Simulation summary

crystal, space group, theory, result
intermetallic Hf₂PtCu, "P4/mmm, #123", SevenNet-l3i5 (machine-learned potential), cell volume V 71.09 Å³; number of formula units Z 1; volume per atom 17.77 Å³
CdO₆Pb₂Te, "P2₁/c, #14", HSE06 hybrid DFT, cell volume V (Z = 2) 285.2 Å³
calcium mercury arsenide Ca₃Hg₂As₄, "C2/m, #12", r2SCAN meta-GGA, cell volume V 432.9 Å³; number of atoms in the cell 18
GaInPSb, "Pm, #6", DFT (PBEsol), cell volume V 214.4 Å³; number of atoms in the cell 8
intermetallic Pt₂Ga, "Pnma, #62", r2SCAN meta-GGA, cell volume V (12 atoms) 178.7 Å³
GaHgSbSe, "R3m, #160", DFT (PBEsol), "cell volume V (hexagonal axes, 12 atoms) 344.1 Å³"
MgCl2, Pa-3, r2SCAN+rVV10, cell volume V (Z = 4) 240.2 Å³
zirconium palladium antimonide ZrPdSb, "Pnma, #62", r2SCAN meta-GGA, cell volume V 236.5 Å³; number of formula units Z 4
intermetallic Cu₃Co, "R3̄m, #166", DFT (PBEsol), "cell volume V (hexagonal axes, 12 atoms) 133.4 Å³"
titanium tantalum carbide TiTaC₂, "P4/mmm, #123", DFT (PBEsol), cell volume V 41.84 Å³; number of atoms in the cell 4
silver magnesium manganese chloride AgMgMnCl₆, "P3̄1c, #163", r2SCAN+U, cell volume V (18 atoms) 401.6 Å³; volume per atom 22.31 Å³
Se₃Sn₂Te₃Zr, "Cm, #8", r2SCAN+D3(BJ), cell volume V (Z = 2) 516.9 Å³
diamond cubic Si, -, PET-OMat-S (machine-learned potential), cell volume V 163.4 Å³; number of atoms in the cell 8
hafnium tantalum niobium nitride HfTaNbN₃, "I4mm, #107", DFT (PBEsol), cell volume V (Z = 2) 129.9 Å³
barium magnesium antimonide BaMg₂Sb₂, "P3̄m1, #164", r2SCAN meta-GGA, cell volume V 162.8 Å³; number of formula units Z 1; volume per atom 32.57 Å³
Al₂AsP, "R3m, #160", PET-OMAD-S (machine-learned potential), cell volume V (hexagonal axes) 259.6 Å³; number of atoms in the cell 12
cobalt hafnium zirconium germanide Co₄HfZrGe₄, "Cmmm, #65", DFT (PBEsol), cell volume V 283.5 Å³; number of atoms in the cell 20
NaBiSSe, R3m, PET-OMAD-S (machine-learned potential), "cell volume V (hexagonal axes, Z = 3) 299.2 Å³"
magnesium zinc oxide MgZnO₂, "Pmma, #51", HSE06 hybrid DFT, cell volume V 152.3 Å³; number of formula units Z 4
As₃GaPSb₃, "R3m, #160", PET-OMAD-S (machine-learned potential), cell volume V (hexagonal axes) 751.2 Å³; number of formula units Z 3; volume per atom 31.30 Å³
Cd₃S₂Se₄Zn₃, "P3m1, #156", Stillinger-Weber (force field), cell volume V (12 atoms) 289.9 Å³
lithium calcium tin telluride Li₄CaSn₄Te₇, "P3̄m1, #164", r2SCAN+rVV10, cell volume V (16 atoms) 458.7 Å³
nickel tungsten oxide NiWO₄, "P2/c, #13", vdW-DF2, cell volume V (Z = 2) 137.8 Å³
indium aluminum oxide InAlO₃, "R32, #155", PBE+D3, "cell volume V (hexagonal axes, Z = 6) 322.8 Å³; volume per atom 10.76 Å³"